Crystal	Symmetry	Functional	Result
YScGaN3	No. 156	PBEsol	unit cell volume (6 atoms) 69.60 Å³; volume per atom 11.60 Å³
LiDy2CuO2Se2	P-4m2	r2SCAN	unit cell volume (Z = 1) 131.3 Å³; volume per atom 16.41 Å³
KNbN2	I-42d	B3LYP	unit cell volume 301.8 Å³; number of atoms in the cell 16
Ru2CuAl	No. 123	PBEsol	unit cell volume (4 atoms) 51.04 Å³
Hf3Fe8Ga	No. 160	r2SCAN	unit cell volume (hexagonal axes) 503.6 Å³; number of formula units Z 3
In2AlGaSe4	I-42m	r2SCAN	unit cell volume (16 atoms) 417.2 Å³
MnAsO2(OH)	No. 9	BEEF-vdW	unit cell volume (Z = 4) 315.6 Å³; volume per atom 13.15 Å³
K3GaCl6	No. 225	PET-OMat-S (machine-learned potential)	unit cell volume 1223 Å³; number of formula units Z 4